Computed values

Calculations on monoclinic MnSnF4 [No. 5] with r2SCAN+U+rVV10 yield a Curie point of 21 K, a T_MF of 38 K, a θ_CW of -41 K and a width of the magnon spectrum of 4.1 meV.

Calculations on cubic CaY12Co6 [No. 204] with DFT (r2SCAN) yield a Curie point of 204 K, a T_MF of 386 K and a θ_CW of 386 K.

Calculations on monoclinic C9H6Cu3O9 [No. 11] with r2SCAN+rVV10 yield a Curie point of 12 K, a T_MF of 47 K, a θ_CW of 47 K and a width of the magnon spectrum of 47 meV.

With DFT (r2SCAN), we obtain for Ca3F7 [C2/m] a Curie point of 0.86 K, a T_MF of 2.0 K, a θ_CW of 2.0 K and a width of the magnon spectrum of 2.1 meV.